Calculated properties

[r2SCAN] RuTc3 (P63/mmc, hexagonal): states at the Fermi level per eV per atom of its element (Tc 4d) = 0.79, states at the Fermi level per eV per atom of its element (Ru 4d) = 0.81
[r2SCAN] AlCuF5 (Immm, orthorhombic): volume = 11 Å³ per atom